Calculated properties

Ba4PdCuZn2 [P-6m2] was studied in HSE06+D3(BJ), where its calculated VBM–CBM gap equals 0.0 eV. CsNaThI6 [P-31c] was studied in r2SCAN+rVV10, where its occupied I 5p band center relative to the valence band maximum equals -0.89 eV. lithium hypomanganate [Pmn21] was studied in HSE06, where its calculated VBM–CBM gap equals 3.5 eV. P63/mmc Ti(0001) on P-3m1 SrZn2As2(10-11) was studied in r2SCAN+rVV10, where its minimum interfacial distance equals 2.56 Å and its interface dipole potential equals 1.73 eV. Within mTASK, Cd2ZnS3 [P63mc] is found to have a calculated lowest direct band-gap energy E_dir of 3.139 eV. TlSb2 [P6/mmm] (fixed TlBi2 cell) was studied in TPSS (remark: doubtful), where its mean Fermi velocity ⟨vF⟩ equals 9.408 10⁵ m/s. Mg3Zn6Ga5 [Pmmn] was studied in r²SCAN, where its product of resistivity and electron mean free path along the least favourable axis equals 24.3 ×10⁻¹⁶ Ω m². Within r²SCAN, Sc2CuAl3 [Pmm2] is found to have a number of electrons in occupied 3d states per Sc atom of 1.9, an occupied Sc 3d band center relative to the Fermi level of -1.68 eV, a number of electrons in occupied 3d states per Cu atom of 9.7, an occupied Cu 3d band center relative to the Fermi level of -3.24 eV, a number of electrons in occupied 3p states per Al atom of 2.5 and an occupied Al 3p band center relative to the Fermi level of -2.80 eV.